r2SCAN gives CaLaPuO6 (space group P-31c) a total spin moment of 0.00 μB/formula unit.

r2SCAN predicts that orthorhombic PtAl12 (space group Cmmm) has a total spin moment of 0.00 μB/formula unit.